AlHoO3 (Pnma, #62) was studied in PBEsol, with HSE06's band energies, where its electron transport relaxation time τe equals 8 fs, its electron mobility along the highest-mobility axis (full matrix elements) equals 12 cm²/Vs, its n-type Seebeck coefficient magnitude predicted by that model for 10¹⁸ carriers/cm³ equals 560 μV/K, its conduction-band density-of-states mass from the HSE06 band structure equals 2.74 m₀ and its μ(m*_DOS/m0)^(3/2) for electrons equals 38 cm²/Vs.